Compound; Symmetry; Functional; Result
triclinic C₁₇H₁₄O₃S; P1̄; r2SCAN+rVV10; cell volume V (Z = 2) 690.2 Å³
tetragonal iron trialuminide (FeAl₃); P4₂/mnm; hybrid DFT (HSE06); "volume of the conventional unit cell 241.0 Å³; number of atoms in the cell 16"
cubic Rb₂SeF₆; Fm3̄m; DFT (r2SCAN); "unit cell volume (36 atoms) 645.8 Å³; volume per atom 17.94 Å³"
monoclinic Na₂Li₂P₂S₆; C2/m; DFT (r2SCAN); "unit-cell volume 508.6 Å³; number of formula units Z 2; volume per atom 21.19 Å³"
Ir2Rh3NiPt; P-1; DFT-PBEsol; "volume of the conventional unit cell 188.8 Å³; number of atoms in the cell 14"
CuGaSe2; P63/mmc; DFT (LDA); "cell volume V (8 atoms) 175.7 Å³; volume per atom 21.97 Å³"
orthorhombic La₁₂Co₅In; Immm; DFT (r2SCAN); "cell volume 1030 Å³; number of atoms in the cell 36"
tetragonal ScYN₂; I4₁/amd; DFT-PBEsol; "unit cell volume 204.7 Å³; number of formula units Z 4; volume per atom 12.79 Å³"
trigonal Al₆Se₅S; P3m1; HSE06+D3; "unit-cell volume 296.6 Å³; number of formula units Z 1"
rhombohedral Hg₂InNbO₆; R3̄; DFT (r2SCAN); "unit cell volume (hexagonal axes) 384.6 Å³; number of formula units Z 3"
rhombohedral HgCd₃S₃Se; R3m; DFT (r2SCAN); "volume of the conventional unit cell (hexagonal axes) 633.2 Å³; number of formula units Z 3; volume per atom 26.38 Å³"
monoclinic LiNiFeO₄; C2/m; DFT (r2SCAN); "unit cell volume (28 atoms) 270.2 Å³; volume per atom 9.650 Å³"
orthorhombic Zr₃Ag₃Zn₂; Pmm2; DFT-PBEsol; "unit cell volume (Z = 1) 143.9 Å³; volume per atom 17.99 Å³"
tetragonal Ca₂IrH₅; I4mm; DFT (r2SCAN); unit-cell volume (16 atoms) 188.0 Å³
Pb4Hf3O10; I4/mmm; DFT-PBEsol; cell volume V (Z = 2) 489.8 Å³
La2MgTiO6; P21/c; r2SCAN+U; "unit cell volume 244.6 Å³; number of atoms in the cell 20"
BaSr3AsGe3; Pmm2; PET-MAD-S 1.6 (machine-learned potential); conventional cell volume (8 atoms) 238.6 Å³
rhombohedral Co₂Ni₂Cu₃; R3̄m; SevenNet-0 (machine-learned potential); unit cell volume (hexagonal axes, 21 atoms) 235.9 Å³
BaH3BO4; P-1; r2SCAN+rVV10; "unit cell volume 178.6 Å³; number of formula units Z 2; volume per atom 9.920 Å³"
monoclinic Ba₂CuAgCd₂S₅; Cm; r2SCAN+D3(BJ)-ATM; "unit-cell volume 513.9 Å³; number of formula units Z 2"
LiPtPd2; Cmmm; hybrid DFT (HSE06); volume of the conventional unit cell (8 atoms) 114.1 Å³
tetragonal Al₂BSb₃; I4̄m2; DFT (r2SCAN); cell volume V (12 atoms) 307.4 Å³
triclinic Na₂Ba₂UO₂S₄; P1̄; DFT (r2SCAN); volume of the conventional unit cell (Z = 1) 257.5 Å³
rhombohedral Tl₄Bi₃SbSe₈; R3̄m; r2SCAN+rVV10; cell volume (hexagonal axes, Z = 3) 1400 Å³
orthorhombic Sc₆AgIn₅; Cmmm; DFT (r2SCAN); cell volume (24 atoms) 525.1 Å³
tetragonal NiPt₃Si₄Ge₄; P4/mmm; MACE-MPA-0 (machine-learned potential); unit cell volume (Z = 1) 202.7 Å³
monoclinic Ba₃SrHf₂S₈; C2; DFT-PBEsol; "unit-cell volume 812.8 Å³; number of atoms in the cell 28"
tetragonal MoO(SO₄); P4/n; hybrid DFT (HSE06); "unit cell volume 159.7 Å³; number of formula units Z 2"
face-centered cubic nickel; -; CHGNet 0.3.0 (machine-learned potential); "cell volume (4 atoms) 43.00 Å³; volume per atom 10.75 Å³"
monoclinic lanthanum oxysulfate (La₂O₂(SO₄)); C2/c; revPBE+D3; "cell volume 495.7 Å³; number of formula units Z 4"
AgCd5; I4/mcm; PET-MAD-S 1.6 (machine-learned potential); unit cell volume (Z = 4) 524.4 Å³
monoclinic Rb₂ThUN₄; P2/m; DFT (r2SCAN); "unit-cell volume (Z = 1) 153.1 Å³; volume per atom 19.14 Å³"